Calculated properties

At the r²SCAN with HSE06 band edges level, Li on Ca's site in CaHfTi2O7 (P-1) (site 2i at 0.0 0.25 0.01) shows a transition level above valence band (+2/+1) of 1.06 eV, a transition level below conduction band (+2/+1) of 3.57 eV, a transition level above valence band (+1/-1) of 1.12 eV and a transition level below conduction band (+1/-1) of 3.51 eV.
At the r2SCAN level, B on Al's site next to Li on Al's site in wurtzite AlN (P63mc) shows a transition level above valence band (0/-1) of 0.75 eV and a transition level above valence band (-1/-2) of 1.56 eV.
At the HSE06 level, a Li-on-Cd substitution (Li_Cd) in rhombohedral CdF6Sn (No. 148) (remark: further charges may be stable) shows a transition level above valence band (0/-1) of 0.76 eV and a transition level below conduction band (0/-1) of 5.49 eV.
According to r²SCAN+rVV10 with HSE06 band edges, Cu on Zn's site in ZnTe (F-43m) has a transition level above valence band (0/-1) of 0.31 eV and a transition level below conduction band (0/-1) of 2.01 eV. When ZnTe (F-43m) is measured, the defect level above the valence band is 150 meV (for Cu, acceptor) and the defect level above the valence band is 0.15 eV (for Cu, acceptor, Cu on Zn site).
At the DD-RSH-CAM level, a Mg-on-Ga substitution (Mg_Ga) in trigonal AlGaN2 (No. 156) (remark: further charges may be stable) shows a transition level above valence band (0/-1) of 0.98 eV and a transition level below conduction band (0/-1) of 3.89 eV.
At the DD-RSH-CAM level, interstitial Ga (Ga_i) in wurtzite GaSb (No. 186) (remark: further charges may be stable) shows a transition level above valence band (+1/0) of 0.76 eV and a transition level below conduction band (+1/0) of 0.00 eV.
At the HSE06 level, a Ga monovacancy (V_Ga) in monoclinic Al2Cu3GaSe6 (No. 5) (remark: further charges may be stable) shows a transition level above valence band (-1/-2) of 0.77 eV, a transition level below conduction band (-1/-2) of 1.15 eV, a transition level above valence band (-2/-3) of 1.11 eV and a transition level below conduction band (-2/-3) of 0.80 eV.
According to HSE06, La on the In site (La_In) in orthorhombic InLa3O6 (No. 36) has a transition level above valence band (+2/+1) of 0.16 eV, a transition level below conduction band (+2/+1) of 4.12 eV, a transition level above valence band (+1/0) of 0.69 eV, a transition level below conduction band (+1/0) of 3.58 eV, a transition level above valence band (0/-2) of 3.82 eV and a transition level below conduction band (0/-2) of 0.46 eV.
According to r²SCAN+rVV10 with HSE06 band edges, a N-on-S substitution (N_S) in 2H-MoSSe has a transition level above valence band (0/-1) of 0.32 eV and a transition level below conduction band (0/-1) of 1.04 eV.
At the r²SCAN with HSE06 band edges level, interstitial Na (Na_i) in triclinic K5Mo4Na3O16 (No. 1) (remark: further charges may be stable) shows a transition level above valence band (+1/0) of 4.01 eV and a transition level below conduction band (+1/0) of 1.87 eV.
At the DD-RSH-CAM level, a F monovacancy (V_F) in orthorhombic BiCCaFO4 (No. 54) (remark: The perfect crystal gains by a distortion that a defect or a carrier set off in another calculation, so it is probably unstable at 0 K, and these numbers are for the undistorted form) shows a transition level above valence band (+1/0) of 5.59 eV and a transition level below conduction band (+1/0) of 0.00 eV.
At the HSE06 level, Sn on the Ca site (Sn_Ca) in perovskite CaO3Sn (remark: further charges may be stable) shows a transition level above valence band (+2/0) of 3.17 eV and a transition level below conduction band (+2/0) of 1.02 eV.
According to r²SCAN+rVV10 with HSE06 band edges, a Si monovacancy (V_Si) in monoclinic Se3SiSn (No. 14) (remark: further charges may be stable) has a transition level above valence band (+2/0) of 0.12 eV, a transition level below conduction band (+2/0) of 2.09 eV, a transition level above valence band (0/-2) of 0.43 eV, a transition level below conduction band (0/-2) of 1.78 eV, a transition level above valence band (-2/-4) of 1.58 eV and a transition level below conduction band (-2/-4) of 0.63 eV.
According to r2SCAN, a F–N defect pair (F_O–N_O) in rutile O2Sn (No. 136) has a transition level above valence band (+1/0) of 1.07 eV.
According to r²SCAN with HSE06 band edges, interstitial F (F_i) in cubic AgF6Sb (No. 206) (remark: further charges may be stable; From another starting structure this defect rearranged the whole cell, so a lower form exists, its energies are upper limits, and its levels may be wrong) has a transition level above valence band (0/-1) of 1.79 eV and a transition level below conduction band (0/-1) of 1.94 eV.
At the HSE06 level, an O monovacancy (V_O) in O0.6667Hf0.1667Si0.1667 glass (mean across sites) (remark: this method failed its lab check; a learned potential made the glass) shows a transition level above valence band (-1/-2) of 5.37 eV, a transition level below conduction band (-1/-2) of 0.57 eV, a transition level above valence band (+2/0) of 3.52 eV, a transition level below conduction band (+2/0) of 2.42 eV, a transition level above valence band (0/-2) of 5.41 eV and a transition level below conduction band (0/-2) of 0.53 eV.
According to HSE06, a P monovacancy (V_P) in orthorhombic P2Si (No. 55) (at (x, y, z) = (0.17, 0.3, 0), Wyckoff 4g) (remark: further charges may be stable) has a transition level above valence band (+1/0) of 0.47 eV, a transition level below conduction band (+1/0) of 1.41 eV, a transition level above valence band (0/-1) of 1.07 eV and a transition level below conduction band (0/-1) of 0.81 eV.
At the r²SCAN with HSE06 band edges level, a Cr-on-Zn substitution (Cr_Zn) in hexagonal AlLa3S7Zn (No. 173) (remark: further charges may be stable) shows a transition level above valence band (+1/-1) of 2.16 eV, a transition level below conduction band (+1/-1) of 1.15 eV, a transition level above valence band (-1/-2) of 3.03 eV and a transition level below conduction band (-1/-2) of 0.28 eV.
According to r²SCAN with HSE06 band edges, a Mo monovacancy (V_Mo) in orthorhombic MoO6W (No. 38) (remark: From another starting structure this defect rearranged the whole cell, so a lower form exists, its energies are upper limits, and its levels may be wrong) has a transition level above valence band (-1/-2) of 1.49 eV, a transition level below conduction band (-1/-2) of 1.24 eV, a transition level above valence band (-2/-6) of 2.48 eV and a transition level below conduction band (-2/-6) of 0.25 eV.
At the HSE06 level, Ga on the Cu site (Ga_Cu) in tetragonal AsCuGa2Se2 (No. 119) shows a transition level above valence band (+2/+1) of 0.85 eV, a transition level below conduction band (+2/+1) of 0.03 eV, a transition level above valence band (+1/0) of 0.89 eV and a transition level below conduction band (+1/0) of 0.00 eV.
At the DD-RSH-CAM level, Nb on W's site in Mg3WN4 (Pmn21) shows a transition level above valence band (+3/+2) of 0.64 eV, a transition level below conduction band (+3/+2) of 4.93 eV, a transition level above valence band (+2/0) of 1.13 eV, a transition level below conduction band (+2/0) of 4.44 eV, a transition level above valence band (0/-1) of 1.19 eV and a transition level below conduction band (0/-1) of 4.38 eV.
At the HSE06 level, a N-on-O substitution (N_O) in orthorhombic O3Sr (No. 41) (site at 0 0 0.47, multiplicity 4, Wyckoff letter a) shows a transition level above valence band (+1/0) of 1.29 eV, a transition level below conduction band (+1/0) of 3.19 eV, a transition level above valence band (0/-1) of 3.25 eV and a transition level below conduction band (0/-1) of 1.23 eV.
At the r²SCAN with HSE06 band edges level, H at an interstitial site (H_i) in tetragonal Bi4F13K (No. 82) shows a transition level above valence band (+1/-1) of 4.62 eV and a transition level below conduction band (+1/-1) of 1.99 eV.
At the DD-RSH-CAM level, H at an interstitial site (H_i) in orthorhombic Ga2InN3 (No. 36) shows a transition level above valence band (+1/0) of 2.41 eV and a transition level below conduction band (+1/0) of 0.02 eV.